formula  symmetry  functional  remark  total magnetic moment per formula unit [μB]
Ca2CoPO6  Fm-3m  r²SCAN  another spin order may be lower  4.0
RhIr₆Pt  Fm3̄m  r²SCAN  -  0.00
Rb5K4Pt2C4I5  C2/m  rev-vdW-DF2  -  0.00
PbSiTe3  P-31m  r²SCAN+rVV10  -  0.00
FeRhO₃  C2/m  r²SCAN+U  -  0.00
Rb₂VOF₅  Imm2  r²SCAN  -  0.00
Ba₃ScFe₂O₉  P3̄m1  GGA-PBEsol  -  6.64
CaMnF6  R-3  WC  -  3.00
Ti₅MoFe₆  Immm  WC  another spin order may be lower  1.56
CrMn₂Pd  Fm3̄m  PBEsol+SOC  doubtful  4.71
ErZrCo₂  Amm2  HSE  another spin order may be lower  4.35
Zr2AlC MAX phase  P63/mmc  r²SCAN  -  0.00
Ba₄YSn₃O₁₂  Im3̄m  r²SCAN  -  0.99
NdAs2O4Cl  P4/mmm  BEEF-vdW  another spin order may be lower  2.98
K₂BeTiO₄  P2₁  r²SCAN  -  0.00
ScZrMnNi₃  R3m  r²SCAN  -  3.1
KNaFeO(PO₄)  P2₁/m  HSE  -  0.00
CoSi₂  P4/mmm  WC  -  0.17
GaAl₂N₃  P6₃mc  HSE  -  0.00
W₂Co₆AlCu₃  I4mm  r²SCAN  doubtful; another spin order may be lower  5.36
Ca2LaNi3Pt6  R-3m  r²SCAN  -  1.59
Ta₃NbCo₈Ga₄  Pm3̄m  BEEF-vdW  another spin order may be lower  8.00
CsCuPdF₅  Imma  r²SCAN+U  -  0.00
B1 LaP  -  HSE  -  0.00